Calculated properties

| Crystal | Space group | Method | {001} Wulff area fraction [%] |
|---|---|---|---|
| cesium tetraperoxotantalate(V) | No. 121 | r2SCAN | 4.4 |
| Zn₂SnSiAs₄ | No. 82 | r²SCAN+rVV10 | 0.0 |